DFT results

Crystal  Symmetry  System  Functional  Remark  Result
BaFe$_{2}$N$_{2}$  Ibam  -  r2SCAN  elastically unstable  calculated density 5.15 g/cm^3
AuIn$_{2}$PuO$_{8}$  C2/m  -  r2SCAN+U  -  highest spin moment in any atom-centred sphere 1.09 Bohr magnetons
Pm-3m NdCd(110) on I41/amd SrCu2O2(100)  -  -  r2SCAN+rVV10  -  shortest interatomic distance across the interface 2.28 Å; potential step due to the interface dipole 1.15 eV
FrAuPo$_{2}$  P4/mbm  -  r2SCAN+rVV10  -  basal-plane hole effective mass 0.90 m_e; hole mass parallel to the c-axis 1.4 m_e
amorphous silicon oxynitride (N/(N+O) = 0.25)  -  -  r2SCAN+rVV10  a learned potential made the glass; the cells have voids; this method failed its lab check; its conductivities tend to be low  κ$_{AF}$(600 K) 1.18 W/m-K
Cd4Al6O12S  I-43m  -  HSE06  -  high-frequency dielectric constant ε$_{∞}$ 2.94; refraction index 1.72; double refraction 0.000; reflectance R (hν < E$_{g}$) 0.069; α$_{e}$ 32.4 Å³ per formula unit
Ba$_{2}$MgAsP  Cmc2$_{1}$  electron transport  HSE06+SOC  -  maximum PF/τ at 300 K 5.0 ×10¹⁰ W/(m K² s); maximum PF/τ at 600 K 16 ×10¹⁰ W/(m K² s); maximum PF/τ at 900 K 31 ×10¹⁰ W/(m K² s)
Ca$_{6}$Ni$_{2}$In  Immm  -  r2SCAN  -  ħω_p 2.36 eV; √⟨v_F²⟩ 3.17 ×10⁵ m/s; resistivity–mean free path product (ρλ) 31.1 ×10⁻¹⁶ Ω m²; minimum plasma frequency 1.74 eV; largest intraband plasma frequency 2.88 eV; resistivity scaling figure of merit ρλ for the best axis 23.1 ×10⁻¹⁶ Ω m²
Ti$_{11}$SnN$_{11}$(001)  P4/mmm  -  r2SCAN  -  surface energy per unit area 0.5 J m⁻²
C10H15NO  P21  -  r2SCAN+rVV10  -  ΔE$_{hull}$ 213 meV atom⁻¹; energy of cohesion 4.52 eV atom⁻¹; calculated density 1.28 g/cm^3
ScFeP  P2$_{1}$/m  -  r2SCAN  -  worst-axis resistivity scaling figure of merit ρ$_{0}$ × λ 60.2 ×10⁻¹⁶ Ω m²; transport spin polarisation -45 %
UP₂O₆F₂  P3̄m1, #164  -  HSE06  -  calculated band gap 3.4 eV